r2SCAN+rVV10 gives PdN4H12I8 [P21/m, no. 11] a per-atom electron population of the occupied Pd(4d) states of 8.7, a Pd 4d-band center vs. VBM (occupied states) of -2.03 eV, a per-atom electron population of the occupied N(2p) states of 4.3, a N 2p-band center vs. VBM (occupied states) of -6.90 eV, a per-atom electron population of the occupied H(1s) states of 0.5 and a H 1s-band center vs. VBM (occupied states) of -7.86 eV.

r²SCAN predicts that Ag6Zn6Sn [Immm, no. 71] has a per-atom electron population of the occupied Sn(5p) states of 3.3 and a normalized first moment of the occupied Sn 5p projected density of states about EF of -3.07 eV.

r²SCAN gives Ta2Ga2Al [C2/c, no. 15] a per-atom electron population of the occupied Al(3p) states of 2.1 and a normalized first moment of the occupied Al 3p projected density of states about EF of -4.74 eV.

r²SCAN gives CrFeCoSi [F-43m, no. 216] a per-atom electron population of the occupied Si(3p) states of 3.1 and a normalized first moment of the occupied Si 3p projected density of states about EF of -4.79 eV.